Within DFT-PBEsol, SbCuS2 (P3m1, #156) is found to have a unit cell volume of 79.98 Å³, a number of formula units Z of 1 and a volume per atom of 19.99 Å³. B1 BaTe was studied in DFT-PBEsol, where its conventional cell volume equals 334.5 Å³ and its number of atoms in the cell equals 8. Cu3VO4 (I-42m, #121) was studied in DFT-PBE, where its volume of the conventional unit cell (Z = 2) equals 190.8 Å³. Within MACE-MPA-0+D3(BJ) (machine-learned potential), BaSrCaS3 (C2/m, #12) is found to have a unit cell volume (24 atoms) of 654.7 Å³. C54 TiGe2 was studied in r2SCAN-L, where its unit cell volume (Z = 8) equals 384.7 Å³. Pb2Mg3As2O2 (I4/mmm) was studied in WC, where its unit-cell volume (Z = 2) equals 335.6 Å³ and its volume per atom equals 18.64 Å³. Within DFT-PBEsol, Pb3Cd2Se2Te3 (Immm) is found to have a volume of the conventional unit cell of 580.9 Å³, a number of atoms in the cell of 20 and a volume per atom of 29.04 Å³. Within DFT (r2SCAN), KAsN2 (Fd-3m, #227) is found to have a unit cell volume (32 atoms) of 512.7 Å³. MnRhCoAl (F-43m, #216) was studied in MACE-MPA-0 (machine-learned potential), where its unit cell volume equals 206.7 Å³ and its number of formula units Z equals 4. Within r2SCAN+rVV10, LiTi2Te4 (P-3m1, #164) is found to have a volume of the unit cell of 176.1 Å³ and a number of formula units Z of 1. Sr3Sc2O5Te (P4/mmm, #123) was studied in hybrid DFT (HSE06), where its unit cell volume (11 atoms) equals 191.0 Å³. Sc2Te (I4/mmm, #139) was studied in PET-OMAD-S (machine-learned potential), where its conventional cell volume (Z = 4) equals 263.1 Å³.